{"formula": "Ba2FeS3", "sg": "Pnma", "xc": "r2SCAN+rVV10", "vibrational entropy (50 K) [J/(mol K)]": 25.2, "vibrational entropy (100 K) [J/(mol K)]": 75.6, "vibrational entropy (200 K) [J/(mol K)]": 156.0, "vibrational entropy (298 K) [J/(mol K)]": 210.6, "vibrational entropy (600 K) [J/(mol K)]": 311.4, "vibrational entropy (1000 K) [J/(mol K)]": 387.0}
{"formula": "Zn₂SnGeN₄", "sg": "I-4", "xc": "DFT-r2SCAN", "vibrational entropy (50 K) [J/(mol K)]": 8.0, "vibrational entropy (100 K) [J/(mol K)]": 36.8, "vibrational entropy (200 K) [J/(mol K)]": 96.8, "vibrational entropy (298 K) [J/(mol K)]": 148.8, "vibrational entropy (600 K) [J/(mol K)]": 265.6, "vibrational entropy (1000 K) [J/(mol K)]": 362.4}